First-principles data

Crystal  Space group  Functional  Average altermagnetic splitting ⟨ΔE⟩ from HSE06 [eV]
InO4Os  No. 113  HSE  0.056